BaCu₂SnSe₄ [Ama2, no. 40] by GGA-PBEsol -> unit-cell volume 820.8 Å³, number of formula units Z 4
SrTe₃ [P-42₁m, no. 113] by HSE -> conventional cell volume 265.3 Å³, number of formula units Z 2, volume per atom 33.16 Å³